1. Fe2GeO4 in Fd-3m: PBE unit-cell volume 603.7 Å³, number of formula units Z 8